When β-CdIn2Se4 (No. 82) is calculated with r²SCAN+rVV10, the E_hull is 0.0 meV per atom, the cohesive energy is 3.20 eV/atom and the crystallographic density Dx is 5.46 g cm⁻³. When it is measured, the density is 5.54 g/cm³ (β).

We ran r²SCAN on MgIrF6 (P312) and found that its maximum local spin magnetic moment μ_spin within a sphere is 0.51 μB.